First-principles data

Calculations on tetragonal YHg2Al2 (I4/mmm, no. 139) with DFT-r2SCAN yield a conventional cell volume (10 atoms) of 212.7 Å³.
With AM05, we obtain for wurtzite CdTe a conventional cell volume of 138.2 Å³ and a number of formula units Z of 2.
With r2SCAN+U, we obtain for monoclinic CsFeF3 (C2/m, no. 12) a conventional cell volume of 668.4 Å³ and a number of formula units Z of 8.
Calculations on tetragonal BaSr2Hf3O9 (P4/mmm, no. 123) with SevenNet-0 (machine-learned potential) yield a conventional cell volume of 216.1 Å³ and a number of atoms in the cell of 15.
With HISS, we obtain for SnPbGe3Si3 (Pm) a conventional cell volume (Z = 1) of 196.5 Å³ and a volume per atom of 24.56 Å³.
Calculations on triclinic Sr4Ca4Mg3Ag (P1, no. 1) with DFT-PBEsol yield a conventional cell volume (Z = 1) of 455.5 Å³ and a volume per atom of 37.96 Å³.
With r2SCAN+U, we obtain for tetragonal Sr2TiTaO6 (P4/mmm, no. 123) a conventional cell volume of 126.8 Å³ and a number of formula units Z of 1.
With SevenNet-0 (machine-learned potential), we obtain for Nb3Ni (Pm-3n) a conventional cell volume (8 atoms) of 133.1 Å³.
Calculations on tetragonal Pd7InGe2 (I4/mmm, no. 139) with DFT-r2SCAN yield a conventional cell volume (Z = 2) of 323.6 Å³.
With r2SCAN+U, we obtain for Ca3Co5O10 (P-1) a conventional cell volume (18 atoms) of 194.4 Å³.
Calculations on monoclinic CoRuSb4 (C2/m, no. 12) with DFT-r2SCAN yield a conventional cell volume (24 atoms) of 498.7 Å³.
With PET-MAD-S 1.6 (machine-learned potential), we obtain for Nb4Ru (I4/m) a conventional cell volume of 171.5 Å³ and a number of atoms in the cell of 10.